DFT results

Compound & Symmetry & Theory & Unit cell volume (hexagonal axes) [Å³] & Number of formula units Z \\
\hline
rhombohedral C₄Ge₃Si₃ & R3m & SevenNet-l3i5 (machine-learned potential) & 372.5 & 3 \\